DFT results

According to r²SCAN, Dy3Ni6Si2 (Im-3m) has a mean Bader charge on dysprosium atoms of 1.37 e, a mean Bader charge on nickel atoms of -0.52 e and a mean Bader charge on silicon atoms of -0.43 e. At the PET-MAD-S 1.6 (machine-learned potential) level, Zr6NiGa2 (P-62m) shows a frequency of the lowest Γ-point optical mode (negative values denote imaginary frequencies) of 100.6 cm⁻¹.